Simulation summary

When cubic CaLaCu₂ [Fm-3m] is calculated with r²SCAN, the shortest Ca–Cu bond length is 3.10 Å and the shortest La–Cu bond length is 3.10 Å.
We ran r²SCAN on monoclinic Sr₈Au₂In [C2/m] and found that its shortest Sr–Au bond length is 3.24 Å and its shortest Sr–In bond length is 3.54 Å.
We ran r²SCAN on tetragonal LaYRh₂ [P4/mmm] and found that its shortest Y–Rh bond length is 2.96 Å and its shortest La–Rh bond length is 3.10 Å.
When trigonal SrLaRh [P3m1] is calculated with r2SCAN+rVV10, the shortest La–Rh bond length is 2.75 Å and the shortest Sr–Rh bond length is 3.06 Å.
When rhombohedral Ca₂RhSi [R3m] is calculated with r2SCAN+rVV10, the shortest Rh–Si bond length is 2.36 Å, the shortest Ca–Rh bond length is 3.07 Å and the shortest Ca–Si bond length is 3.07 Å.
We ran r²SCAN on monoclinic Na₂ThUN₄ [P2/m] and found that its shortest U–N bond length is 2.11 Å, its shortest Th–N bond length is 2.42 Å and its shortest Na–N bond length is 2.63 Å.
We ran r²SCAN on triclinic K₂Cu(CO₃)(PO₄) [P-1] and found that its shortest C–O bond length is 1.22 Å, its shortest P–O bond length is 1.51 Å, its shortest Cu–O bond length is 1.83 Å and its shortest K–O bond length is 2.63 Å.
When monoclinic Pb₂UTeO₈ [P2₁/c] is calculated with r²SCAN, the shortest U–O bond length is 1.85 Å, the shortest Te–O bond length is 1.91 Å and the shortest Pb–O bond length is 2.38 Å.
We ran r²SCAN on orthorhombic Pd₂AgAu₅ [Pbam] and found that its shortest Ag–Au bond length is 2.87 Å, its closest Au–Au contact distance is 2.87 Å and its shortest Pd–Au bond length is 2.87 Å.
We ran r²SCAN on CePt5Sb [P-1] and found that its shortest Pt–Sb bond length is 2.53 Å, its closest Pt–Pt contact distance is 2.71 Å and its shortest Ce–Pt bond length is 3.07 Å.
When tetragonal Cd₃In₄Cl₁₀ [I4/mmm] is calculated with r2SCAN+rVV10, the shortest Cd–Cl bond length is 2.54 Å and the shortest In–Cl bond length is 2.98 Å.
We ran r²SCAN on cubic LiTaOsSi [F-43m] and found that its shortest Li–Si bond length is 2.62 Å, its shortest Li–Ta bond length is 2.62 Å and its shortest Ta–Os bond length is 2.62 Å.
We ran r2SCAN+U on monoclinic MnV₃O₉ [C2/c] and found that its shortest V–O bond length is 1.63 Å and its shortest Mn–O bond length is 1.91 Å.
We ran r²SCAN on tetragonal Y₂MgZn₄Ga₃ [P-4m2] and found that its shortest Zn–Ga bond length is 2.39 Å, its shortest Mg–Zn bond length is 2.60 Å and its shortest Y–Ga bond length is 3.12 Å.
When fcc Pu is calculated with r²SCAN, the closest Pu–Pu contact distance is 3.23 Å.
When triclinic C₈H₂₂MnSi₂ [P-1] is calculated with r2SCAN+rVV10, the shortest C–H bond length is 1.09 Å, the shortest Si–C bond length is 1.87 Å and the shortest Mn–C bond length is 2.16 Å.
When monoclinic Ce₆Ru₂Hg [C2/m] is calculated with r²SCAN, the shortest Ce–Ru bond length is 2.27 Å, the closest Ce–Ce contact distance is 2.69 Å and the shortest Ce–Hg bond length is 3.17 Å.
When trigonal RbHg₂UCl₆ [P-3m1] is calculated with r2SCAN+rVV10, the shortest U–Cl bond length is 2.53 Å, the shortest Rb–Cl bond length is 3.29 Å and the shortest Hg–Cl bond length is 3.91 Å.
When orthorhombic LaAu₃Zn [Pnma] is calculated with r²SCAN, the shortest Au–Zn bond length is 2.50 Å, the closest Au–Au contact distance is 2.70 Å and the shortest La–Au bond length is 3.11 Å.
We ran r2SCAN+rVV10 on orthorhombic KLiPaTe₃ [Cmcm] and found that its shortest Li–Te bond length is 2.73 Å, its shortest Pa–Te bond length is 3.10 Å and its shortest K–Te bond length is 3.52 Å.
When tetragonal SrFeCl₄ [I4₁22] is calculated with r2SCAN+U+rVV10, the shortest Fe–Cl bond length is 2.31 Å and the shortest Sr–Cl bond length is 2.93 Å.
When triclinic PuTiF₆ [P-1] is calculated with r2SCAN+U, the shortest Ti–F bond length is 1.94 Å and the shortest Pu–F bond length is 2.28 Å.
When trigonal In₃Cr₂Br₉ [P3m1] is calculated with r2SCAN+U+rVV10, the shortest Cr–Br bond length is 2.45 Å and the shortest In–Br bond length is 3.19 Å.
When tetragonal ZrPt₅Al [P4/mmm] is calculated with r²SCAN, the shortest Pt–Al bond length is 2.52 Å and the shortest Zr–Pt bond length is 2.83 Å.
We ran r2SCAN+rVV10 on Fr2ReBr6 [Fm-3m] and found that its shortest Re–Br bond length is 2.53 Å and its shortest Fr–Br bond length is 3.81 Å.
When rhombohedral Mn₂(PO₄)₃ [R-3] is calculated with r2SCAN+U, the shortest P–O bond length is 1.52 Å and the shortest Mn–O bond length is 1.87 Å.
When hexagonal Ti₅Ge₃N [P6₃/mcm] is calculated with r²SCAN, the shortest Ti–N bond length is 2.14 Å, the shortest Ti–Ge bond length is 2.62 Å and the closest Ti–Ti contact distance is 2.62 Å.
We ran r²SCAN on VCo5Ir6 [Immm] and found that its shortest Co–Ir bond length is 2.57 Å and its shortest V–Ir bond length is 2.60 Å.
When Sc3GaS [Pnma] is calculated with r²SCAN, the shortest Sc–S bond length is 2.48 Å and the shortest Sc–Ga bond length is 2.88 Å.
When orthorhombic Zr₂AlSn₃ [Amm2] is calculated with r²SCAN, the shortest Al–Sn bond length is 2.90 Å and the shortest Zr–Sn bond length is 2.94 Å.
We ran r²SCAN on orthorhombic Sr₁₂MgAg₅ [Immm] and found that its closest Ag–Ag contact distance is 2.85 Å, its shortest Sr–Ag bond length is 3.25 Å and its shortest Sr–Mg bond length is 3.86 Å.
When Sr10Mg5W2Mo3O30 [C2/m] is calculated with r²SCAN, the shortest Mo–O bond length is 1.91 Å, the shortest W–O bond length is 1.92 Å, the shortest Mg–O bond length is 2.05 Å and the shortest Sr–O bond length is 2.61 Å.